Calculated properties

1. cubic SrS (100) deposited on orthorhombic LaAsTe (101): r2SCAN+rVV10 with HSE06 band edges valence band lineup (SrS measured from LaAsTe) -1.66 eV, conduction band lineup (SrS measured from LaAsTe) 1.30 eV
2. Pnma SrCaGe(100) on F-43m ZnTe(110): r2SCAN+rVV10 with HSE06 band edges valence band lineup (SrCaGe measured from ZnTe) 0.71 eV, conduction band lineup (SrCaGe measured from ZnTe) -0.46 eV
3. CdHgZn2Te4 [P-4m2]: PBEsol incompressibility 46 GPa
4. lanthanum zinc aluminum sulfide (La₃ZnAlS₇) [P6₃, hexagonal], point defect Al_Zn, Δμ at the growth limit of lowest defect ΔH_f: r2SCAN with HSE06 band edges formation energy E_f of the defect with charge +1 for a Fermi level at the top of the valence band -1.41 eV, formation energy E_f of the defect with charge 0 for a Fermi level at the top of the valence band 0.84 eV, formation energy E_f of the defect with charge -1 for a Fermi level at the top of the valence band 3.45 eV
5. Hf₄SnAsN₂ [P6̄m2, hexagonal]: r2SCAN CIELAB lightness 80, colour parameter a* -2, b* (CIELAB color) 3, chroma C* 4
6. Ca3CePt4 [I4/mmm]: r2SCAN (remark: the magnetic order is undecided) largest local moment 0.82 Bohr magnetons, magnetic polarization J 0.06 T, absolute spin polarisation at the Fermi level 41 %
7. ordered Sc₀.₂₅Al₀.₇₅N [Cm, monoclinic]: r2SCAN, harmonic r2SCAN wavenumber of the lowest Γ-point optical phonon (negative when imaginary) 202 cm^-1, r2SCAN wavenumber of the highest optical mode at Γ excluding the non-analytical term 751 cm^-1, lowest r2SCAN phonon frequency at zone-boundary points q = G/2 (negative if imaginary) 127 cm^-1, softest unstable phonon frequency calculated with the r2SCAN functional (negative, or 0 if there is none) 0 cm^-1, ω_max (r2SCAN) 869 cm^-1, average phonon frequency ⟨ω⟩ calculated with r2SCAN 484 cm^-1
8. Ag₂CuSnSe₃S [Cm, monoclinic]: r2SCAN+rVV10 shear modulus μ 14.1 GPa, Young's modulus 39.3 GPa, negative ratio of transverse to axial strain 0.39, D_calc 5.75 g cm⁻³, modulus of hydrostatic compression 60.8 GPa, universal anisotropy 1.3
9. SrTiGeO₅ [P2₁/c, monoclinic]: r2SCAN phonon cut-off frequency ν_max 883 cm^-1, average phonon wavenumber 371 cm^-1, Debye temperature from the mean phonon frequency 713 K, width of the widest forbidden frequency range between phonon bands 49 cm^-1, zero-point vibrational energy 69.1 meV per atom, gravimetric heat capacity at constant volume (298 K) 0.521 J/g·K
10. SrHgTc2O8 [P-3m1]: r2SCAN + spin-orbit coupling r2SCAN-calculated gap including spin-orbit effects 1.93 eV
11. Cs2AuPO4 [C2/m]: r2SCAN calculated band-gap energy 2.32 eV
12. B1 NaI (100)/cubic Sc₂O₃ (100): r2SCAN+rVV10 separation work 0.850 J m⁻², d_min (film–substrate) 2.10 angstrom, interface dipole 0.622 eV
13. Ag₄SiSe₄ [Cm, monoclinic]: r2SCAN EFG tensor eigenvalue V_zz for Si -0.99 ×10²¹ V/m², quadrupole asymmetry parameter for silicon 0.45
14. hafnium titanium oxide (Hf₂TiO₆) [C2/c, monoclinic]: r2SCAN shear modulus μ 70 GPa, Young's modulus 174 GPa
15. intermetallic Eu₂CdBi₂ [Cmc2₁, orthorhombic]: HSE06 (remark: doubtful: it relaxed to a cell whose proportions differ from the given one's by over 8%) heat of formation -0.86 eV/atom
16. chalcopyrite MgSiSb₂: HSEsol volume per atom 29.4 A^3/atom
17. intermetallic MnNiIr₂ [P4/mmm, tetragonal]: r2SCAN normalized volume derivative of the magnetic moment, (V/M)(dM/dV) 0.99, modulus of hydrostatic compression 262 GPa
18. CuNbO4 [P2/c]: r2SCAN heat of formation -1.84 eV/atom
19. intermetallic Mn₂RuSn [I4̄m2, tetragonal], (001) surface, a half-occupied layer of MnSn termination above MnRu: r2SCAN work function 4.31 eV
20. ZrIBr [P2₁/m, monoclinic]: r2SCAN + spin-orbit coupling magnitude of the valence-band spin splitting 0.00 meV, spin-splitting parameter α of the valence band 0.00 eV Å, conduction-band spin splitting Δ_c 0.00 meV, spin-splitting strength α in the conduction band 0.00 eV Å
21. CoGaB₂O₆ [R3̄, rhombohedral], neutral point defect V_B, 40-atom supercell: r2SCAN+rVV10 net spin magnetisation per cell 7 Bohr magnetons, largest local magnetic moment (spin contribution) 2.972 Bohr magnetons
22. junction between AlₓGa₁₋ₓP (x = 0.6875) and GaAs, coherently strained to (001)-oriented GaAs: HSE06 + spin-orbit coupling conduction band lineup (GaAs measured from Al₀.₆₈₇₅Ga₀.₃₁₂₅P) 0.175 eV, valence band lineup (Al₀.₆₈₇₅Ga₀.₃₁₂₅P measured from GaAs) -0.709 eV, calculated bandgap of Al₀.₆₈₇₅Ga₀.₃₁₂₅P 1.838 eV, calculated bandgap of GaAs 1.304 eV
23. CaTm2S4 [Pnma], at 600 K: r2SCAN frequency at 50% cumulative lattice thermal conductivity 42 cm^-1, frequency at 90% cumulative lattice thermal conductivity 115 cm^-1
24. InPS₄ [C2/m, monoclinic]: r2SCAN+rVV10 elastic stiffness constant C46 -1.4 GPa